Simulation summary

Q: What does r2SCAN+U+rVV10 give for TiBrCl₂ in No. 38?
A: The mean spins with what they induce (Ti) is 1 μB.

Q: What does r2SCAN meta-GGA give for NiPt₂Cu in No. 123?
A: The states at the Fermi level is 0.68 per eV per atom.

Q: What does r2SCAN meta-GGA give for GeO₂ in No. 33?
A: The electron Frohlich coupling is 1.76, the electron polaron binding is 124 meV, the electron polaron mass is 0.66 m_e, the hole Frohlich coupling is 6.48 and the mean longitudinal polar phonon is 69 meV.

Q: What does r2SCAN meta-GGA give for Cu3VSe4 in P-43m (remark: signs depend on the cell's orientation)?
A: The piezoelectric stress coefficient (e14) is -0.13 C/m².